gold gallium tantalum selenide Au2GaTa2Se4 [P3m1]
functional: r2SCAN+rVV10
Au 5d partial density of states at the Fermi level per eV per Au atom: 0.092
Ga 4s partial density of states at the Fermi level per eV per Ga atom: 0.12
Ga 4p partial density of states at the Fermi level per eV per Ga atom: 0.33
Ta 5d partial density of states at the Fermi level per eV per Ta atom: 1.06
Se 4p partial density of states at the Fermi level per eV per Se atom: 0.15

lanthanum nickel scandium selenide La2NiScSe5 [Cmc21]
functional: r²SCAN
La 5d partial density of states at the Fermi level per eV per La atom: 0.063
La 4f partial density of states at the Fermi level per eV per La atom: 0.014
Ni 3d partial density of states at the Fermi level per eV per Ni atom: 0.36
Sc 3d partial density of states at the Fermi level per eV per Sc atom: 0.15
Se 4p partial density of states at the Fermi level per eV per Se atom: 0.046

AuSe2Br [Cm]
functional: r2SCAN+rVV10
Au 5d partial density of states at the Fermi level per eV per Au atom: 0.038
Se 4p partial density of states at the Fermi level per eV per Se atom: 0.055
Br 4p partial density of states at the Fermi level per eV per Br atom: 0.020

EuPdSi3 [I4mm]
functional: r²SCAN
Eu 5d partial density of states at the Fermi level per eV per Eu atom: 0.24
Eu 4f partial density of states at the Fermi level per eV per Eu atom: 0.79
Pd 4d partial density of states at the Fermi level per eV per Pd atom: 0.15
Si 3p partial density of states at the Fermi level per eV per Si atom: 0.26

MoRu4Al3 intermetallic [P4/mmm]
functional: r²SCAN
Mo 4d partial density of states at the Fermi level per eV per Mo atom: 0.39
Ru 4d partial density of states at the Fermi level per eV per Ru atom: 0.41
Al 3p partial density of states at the Fermi level per eV per Al atom: 0.097

CoZn2 intermetallic [Cmcm]
functional: r²SCAN
Co 3d partial density of states at the Fermi level per eV per Co atom: 0.43
Zn 3d partial density of states at the Fermi level per eV per Zn atom: 0.006

Ba2Pd3 intermetallic [Cmce]
functional: r²SCAN
Ba 5d partial density of states at the Fermi level per eV per Ba atom: 0.25
Pd 4d partial density of states at the Fermi level per eV per Pd atom: 0.066

barium silver fluoride BaAg4F12 [Im-3m]
functional: r²SCAN
Ag 4d partial density of states at the Fermi level per eV per Ag atom: 0.75
Ba 5d partial density of states at the Fermi level per eV per Ba atom: 0.006
F 2p partial density of states at the Fermi level per eV per F atom: 0.20

MgPdIn intermetallic [I4mm]
functional: r²SCAN
Pd 4d partial density of states at the Fermi level per eV per Pd atom: 0.14
In 5s partial density of states at the Fermi level per eV per In atom: 0.087
In 5p partial density of states at the Fermi level per eV per In atom: 0.43

NbSe2Te [P2/m]
functional: r2SCAN+rVV10
Nb 4d partial density of states at the Fermi level per eV per Nb atom: 1.01
Te 5s partial density of states at the Fermi level per eV per Te atom: 0.014
Te 5p partial density of states at the Fermi level per eV per Te atom: 0.59
Se 4p partial density of states at the Fermi level per eV per Se atom: 0.20

Ti6ZnAl2 intermetallic [C2/m]
functional: r²SCAN
Ti 3d partial density of states at the Fermi level per eV per Ti atom: 0.73
Zn 3d partial density of states at the Fermi level per eV per Zn atom: 0.009
Al 3p partial density of states at the Fermi level per eV per Al atom: 0.15

Fe2Pt5Al [Pbam]
functional: r²SCAN
Fe 3d partial density of states at the Fermi level per eV per Fe atom: 0.80
Pt 5d partial density of states at the Fermi level per eV per Pt atom: 0.23
Al 3p partial density of states at the Fermi level per eV per Al atom: 0.13